formula  symmetry  theory  result
SrAl2HfO6  R32  DFT-PBEsol  cell volume (hexagonal axes, 30 atoms) 306.4 Å³
Be<sub>2</sub>CdZnTe<sub>4</sub>  I-4, #82  DFT-r2SCAN  volume of the unit cell 429.0 Å³; number of atoms in the cell 16
Cs<sub>4</sub>CdSc<sub>2</sub>Cl<sub>12</sub>  R-3m, #166  DFT-HSE06  unit cell volume (hexagonal axes) 1757 Å³; number of atoms in the cell 57; volume per atom 30.82 Å³
VNi<sub>2</sub>Al  Fm-3m, #225  SevenNet-0 (machine-learned potential)  unit cell volume (Z = 4) 193.8 Å³; volume per atom 12.11 Å³
In<sub>5</sub>N<sub>2</sub>As<sub>3</sub>  C2, #5  DFT-PBEsol  unit cell volume (20 atoms) 441.7 Å³
Al<sub>4</sub>P<sub>3</sub>As  Amm2, #38  DFT-r2SCAN  unit cell volume 336.8 Å³; number of atoms in the cell 16
MnFe7  Fm-3m  DFT-HSE06  volume of the conventional unit cell (Z = 4) 422.6 Å³; volume per atom 13.21 Å³
Sr<sub>24</sub>Hf<sub>3</sub>ReO<sub>32</sub>  Pm-3m, #221  HSEsol  unit cell volume (Z = 1) 1004 Å³
Sn<sub>2</sub>Ge<sub>5</sub>Si  P3m1, #156  SevenNet-l3i5 (machine-learned potential)  unit cell volume (8 atoms) 207.7 Å³
KRbRuO2Cl4  I-4m2  r2SCAN+D3(BJ)  unit cell volume (Z = 2) 429.8 Å³
HfZr<sub>2</sub>Au  P4/mmm, #123  DFT-r2SCAN  volume of the unit cell 85.00 Å³; number of formula units Z 1; volume per atom 21.25 Å³
RbLaS2  R-3m, No. 166  PET-OMAD-S (machine-learned potential)  unit-cell volume (hexagonal axes) 356.8 Å³; number of atoms in the cell 12; volume per atom 29.74 Å³